First-principles data

| formula | space group | case | method | charge-state +4 formation energy (EF at the VB maximum) [eV] | charge-state +3 formation energy (EF at the VB maximum) [eV] | charge-state +2 formation energy (EF at the VB maximum) [eV] | charge-state +1 formation energy (EF at the VB maximum) [eV] | charge-state 0 formation energy (EF at the VB maximum) [eV] | charge-state -1 formation energy (EF at the VB maximum) [eV] |
|---|---|---|---|---|---|---|---|---|---|
| Na8GeAs4 | Fd-3m | interstitial Ge, in the growth that favours it most | r2SCAN with HSE06 band edges | 0.63 | 0.02 | -0.06 | 0.56 | 1.19 | 2.52 |